Calculated properties

formula & space group & case & theory & remark & Seebeck coefficient (1e+18 cm⁻³ doping, 600 K) [μV K⁻¹] & Seebeck coefficient (1e+19 cm⁻³ doping, 600 K) [μV K⁻¹] & Seebeck coefficient (1e+20 cm⁻³ doping, 600 K) [μV K⁻¹] & Seebeck coefficient (1e+21 cm⁻³ doping, 600 K) [μV K⁻¹] \\
\hline
6R-CaSi₂ & R3̄m & holes & r²SCAN + SOC & The undoped crystal's own electrons and holes change the coefficient by 10 μV/K or more up to 10²¹ per cm³ at 300 K, up to 10²¹ at 600 K and up to 10²¹ at 900 K, and the second set's often at heavier doping and lower temperature too. Those values, of which some even have their sign reversed, hang on the overlap, and on giving electrons and holes the same relaxation time. r2SCAN can close a real gap. HSE06 gives these bands no gap & -20 & -20 & -21 & -20 \\